First-principles data

With PET-OMat-S (machine-learned potential), we obtain for Mg3Zn2CdCl6 (C2/m) a volume of the conventional unit cell of 712.2 Å³ and a number of formula units Z of 2.

With HSE06, we obtain for tetragonal ZnAgLiBr4 (I-4) a volume of the conventional unit cell (Z = 2) of 416.1 Å³.

Calculations on trigonal Sn2Sb2Te5 (P-3m1) with r²SCAN+rVV10 yield a volume of the conventional unit cell (9 atoms) of 293.5 Å³ and a volume per atom of 32.61 Å³.

Calculations on tetragonal ZnInCaSi2 (I-4m2) with HISS yield a volume of the conventional unit cell (Z = 2) of 210.0 Å³ and a volume per atom of 21.00 Å³.

Calculations on triclinic Mn4Bi2O17 (P-1) with r²SCAN+rVV10 yield a volume of the conventional unit cell (23 atoms) of 332.6 Å³.

With BLYP, we obtain for tetragonal Hf3Si2 (P4/mbm) a volume of the conventional unit cell (10 atoms) of 187.7 Å³ and a volume per atom of 18.77 Å³.

Calculations on fcc Ir (Fm-3m) with SevenNet-l3i5 (machine-learned potential) yield a volume of the conventional unit cell of 58.23 Å³, a number of atoms in the cell of 4 and a volume per atom of 14.56 Å³.

With r²SCAN, we obtain for HgTa2O6 (P-31m) a volume of the conventional unit cell of 118.3 Å³ and a number of atoms in the cell of 9.

Calculations on stishovite (SiO2) with PBEsol yield a volume of the conventional unit cell of 47.77 Å³, a number of formula units Z of 2 and a volume per atom of 7.962 Å³.

Calculations on monoclinic Cr3Gd2O12 (C2/c) with r²SCAN yield a volume of the conventional unit cell of 887.4 Å³ and a number of atoms in the cell of 68.

Calculations on orthorhombic Al2Ta2Zr2HfSi (Cmcm) with r²SCAN yield a volume of the conventional unit cell of 595.8 Å³ and a number of atoms in the cell of 32.

With r²SCAN, we obtain for monoclinic In2Au5Co (Pm) (remark: doubtful) a volume of the conventional unit cell (8 atoms) of 142.2 Å³ and a volume per atom of 17.78 Å³.